Simulation summary

When rhombohedral CrCl3 is calculated with HSE06, the net moment is 3.0 μB/formula unit.
When MgNiSb (Pnma) is calculated with r2SCAN, the net moment is 0.00 μB/formula unit.
We ran r2SCAN on Cu2CrO2 (P-3m1) (remark: not the ground state) and found that its net moment is 2.71 μB/formula unit.
When Pb2RuBiO6 (P21/c) is calculated with r2SCAN (remark: not the ground state), the net moment is 3.0 μB/formula unit.
When TiTaO3N (P2_1/c) is calculated with HSE06, the net moment is 0.00 μB/formula unit.
We ran r2SCAN+U+rVV10 on Ni7RhO16 (P-3m1) (remark: the magnetic order is undecided) and found that its net moment is 1.00 μB/formula unit.
When NdMg2P2 (P-3m1) is calculated with r2SCAN (remark: 4f moments left out), the net moment is 0.00 μB/formula unit.
When HfNiP (Pnma) is calculated with r2SCAN, the net moment is 0.00 μB/formula unit.